DFT results

Formula	Symmetry	Theory	Total magnetic moment [μB per formula unit]
HgNiMn2O6	No. 148	DFT-PBE	0.00
Sr3BeIn8I32	No. 1	optB86b-vdW	0.00